{"formula": "Ga6P3As2Sb", "sg": "P-4m2", "xc": "r²SCAN", "volume per atom [A^3/atom]": 22}
{"formula": "Zr4WMo3B4N4", "sg": "Pmm2", "xc": "r²SCAN", "bulk modulus K [GPa]": 292}
{"formula": "Li2Fe3SnO8", "sg": "Cc", "xc": "r2SCAN+U", "vibrational Helmholtz free energy at 50 K [meV atom⁻¹]": 70, "vibrational Helmholtz free energy at 100 K [meV atom⁻¹]": 69, "vibrational Helmholtz free energy at 200 K [meV atom⁻¹]": 62, "vibrational Helmholtz free energy at 298 K [meV atom⁻¹]": 49, "vibrational Helmholtz free energy at 600 K [meV atom⁻¹]": -28, "vibrational Helmholtz free energy at 1000 K [meV atom⁻¹]": -185}
{"formula": "Rb2K2ZnP2", "sg": "R-3m", "xc": "r2SCAN+rVV10 shifted to the HSE06 gap", "computed onset energy in excess of the band gap E_g [eV]": 0.88, "lowest photon energy with direct absorption coefficient α_dir ≥ 10 μm⁻¹ [eV]": 2.73, "linear absorption coefficient (direct transitions, 589 nm) [per μm]": 0.32, "limiting efficiency of a 0.5-micrometre-thick solar cell based on the direct absorption spectrum [%]": 11.6}
{"formula": "Ta3SBr7", "sg": "Cm", "case": "electrons", "xc": "r2SCAN + SOC", "remark": "The undoped crystal's own electrons and holes change the coefficient by 10 μV/K or more up to 10¹⁹ per cm³ at 900 K, and the second set's often at heavier doping and lower temperature too. Those values hang on the gap, and on giving electrons and holes the same relaxation time. r2SCAN usually makes a gap too narrow. HSE06 gives these bands a gap of 1.58 eV", "maximum power factor per unit relaxation time (PF/τ) at 300 K [×10¹⁰ W/(m K² s)]": 9.6, "maximum power factor per unit relaxation time (PF/τ) at 600 K [×10¹⁰ W/(m K² s)]": 12, "maximum power factor per unit relaxation time (PF/τ) at 900 K [×10¹⁰ W/(m K² s)]": 10}
{"formula": "CeCo4B4-type HoRh4B4", "xc": "r²SCAN", "ε_2 at 633 nm": 20}
{"formula": "Zr3HfCN3", "sg": "P4mm", "xc": "GGA-PBEsol", "near-Fermi-level density of states (DOS, window half-width ≈ 0.2 eV) [states/eV per atom]": 0.306, "Hill shear modulus [GPa]": 172.9, "polycrystalline Young's modulus (Hill) [GPa]": 425.7, "elastic modulus C11 [GPa]": 480.6, "elastic modulus C12 [GPa]": 208.3, "elastic modulus C13 [GPa]": 105.6}
{"formula": "InPSe3S", "sg": "P1", "xc": "r²SCAN", "remark": "signs depend on the cell's orientation", "second-order NLO tensor element d12 [pm/V]": -6.04, "second-order NLO tensor element d23 [pm/V]": -4.96, "second-order NLO tensor element d16 [pm/V]": 4.59, "second-order NLO tensor element d33 [pm/V]": 3.71}
{"formula": "Hf3V2C2", "sg": "I4/mmm", "xc": "GGA-PBEsol", "density [g/cm3]": 11.00, "energy relative to competing phases [meV atom⁻¹]": 163, "N(E_F) [per eV per atom]": 0.70}
{"formula": "La5Ir2Cu", "sg": "I4/mcm", "xc": "r²SCAN", "D(E_F) [per eV per atom]": 1.13}
{"formula": "Ca2Ti6O11N2", "sg": "Cm", "xc": "r²SCAN", "shear modulus G [GPa]": 57.6, "Young's modulus E [GPa]": 151, "ν": 0.31, "density [g/cm3]": 3.71, "bulk modulus [GPa]": 125, "universal anisotropy": 1.0}
{"formula": "GeS(001) covered by ErMg(110)", "xc": "r2SCAN+rVV10", "shortest nearest-neighbor distance across the interface [Å]": 2.43, "dipole potential step across the interface [eV]": -0.867}